{"compound": "SrGaO", "space_group": "R-3m", "method": "r2SCAN", "net moment per formula unit [μB]": 0.00}
{"compound": "AcICl3", "space_group": "P21/m, #11", "method": "r2SCAN+rVV10", "total magnetic moment per formula unit [μB]": 0.00}
{"compound": "Be2CuBSe4", "space_group": "I-42m, #121", "method": "HSE06", "total spin moment [μB per formula unit]": 0.00}
{"compound": "Ti5NiRu4", "space_group": "P4/mmm", "method": "r2SCAN", "net magnetic moment [μB/formula unit]": 0.00}
{"compound": "Ta3Co3Sb4", "space_group": "I-43d", "method": "r2SCAN", "magnetic moment [μB/formula unit]": 0.00}
{"compound": "AlScZnMgS5", "space_group": "Pm, #6", "method": "optB86b-vdW", "magnetic moment [μB/formula unit]": 0.00}
{"compound": "CoCu2TeO6", "space_group": "I212121, #24", "method": "r2SCAN+U", "net magnetic moment [μB/formula unit]": 0.00}
{"compound": "Si5N2Te2Cl10", "space_group": "P1, #1", "method": "r2SCAN+D4", "magnetic moment [μB/formula unit]": 0.00}
{"compound": "BaInSb", "space_group": "Pnma", "method": "r2SCAN+rVV10", "total magnetic moment [μB per formula unit]": 0.00}
{"compound": "AgAs2P", "space_group": "I-42d, #122", "method": "r2SCAN+rVV10", "net moment per formula unit [μB]": 0.00}
{"compound": "vanadium technetium chloride VTcCl6", "space_group": "P1, #1", "method": "r2SCAN+rVV10", "magnetic moment [μB per formula unit]": 0.00}
{"compound": "cobalt palladium arsenide CoPdAs", "space_group": "P-62m, #189", "method": "r2SCAN", "net moment [μB/formula unit]": 0.00}
{"compound": "L12 Ni3Pt", "space_group": "Pm-3m, #221", "method": "PBEsol", "total magnetic moment per formula unit [μB]": 2.50}
{"compound": "tantalum niobium vanadium selenide Ta2NbVSe16", "space_group": "I422, #97", "method": "r2SCAN", "remark": "another spin order may be lower", "total magnetization per formula unit [μ_B]": 1.27}
{"compound": "intermetallic NiCu", "space_group": "P-6m2, #187", "method": "WC", "total magnetic moment [μB per formula unit]": 0.00}
{"compound": "BiGeSe4", "space_group": "P2/c, #13", "method": "r2SCAN+rVV10", "net moment per formula unit [μB]": 0.00}
{"compound": "SnVO4", "space_group": "P-1", "method": "r2SCAN+U", "remark": "the magnetic order is undecided", "total spin moment [μB per formula unit]": 1.00}
{"compound": "CsTiSe2", "space_group": "C2/c", "method": "PBEsol+SOC", "remark": "other calculations of this phase find no net moment", "net moment per formula unit [μB]": 1.0}
{"compound": "thallium copper chromium fluoride Tl3Cu2CrF9", "space_group": "C2/m, #12", "method": "r2SCAN+U", "magnetic moment [μB per formula unit]": 4.00}
{"compound": "nickel mercury nitride Ni3HgN", "space_group": "Pm-3m, #221", "method": "r2SCAN", "magnetic moment [μB per formula unit]": 0.00}
{"compound": "MgAl2O4", "space_group": "R-3m", "method": "r2SCAN", "total magnetic moment [μB per formula unit]": 0.00}
{"compound": "ThAl4", "space_group": "Imma", "method": "r2SCAN", "total spin moment per formula unit [μB]": 0.00}
{"compound": "fluorite-type CoSi2", "space_group": "Fm-3m, #225", "method": "r2SCAN", "total spin moment [μB/formula unit]": 0.00}
{"compound": "intermetallic LiLu2Ru", "space_group": "Fm-3m, #225", "method": "r2SCAN+rVV10", "total moment μ_tot [μB per formula unit]": 0.00}